Simulation summary

When the ZnGa2S4(101) surface (P-42m, no. 111) is calculated with r2SCAN+rVV10, the E_vac − E_VBM is 6.46 eV.